Computed values

Task: estimate the r²SCAN result for MnRhPtIn in I4̄m2.
Answer: principal component of the electric field gradient at the manganese site -1.51 ×10²¹ V/m², EFG asymmetry parameter η at the Mn site 0.00, Mn quadrupolar coupling magnitude 12.1 MHz, Mn NQR frequency ν_NQR (highest line) 3.62 MHz, principal component of the electric field gradient at the rhodium site 4.51 ×10²¹ V/m² and EFG asymmetry parameter η at the Rh site 0.00

Q: What does r²SCAN give for NiRh₂Zn₄ in I4/mmm?
A: The principal component of the electric field gradient at the zinc site is 8.05 ×10²¹ V/m², the EFG asymmetry parameter η at the Zn site is 0.36, the Zn quadrupolar coupling magnitude is 23.8 MHz and the Zn NQR frequency ν_NQR (highest line) is 6.96 MHz.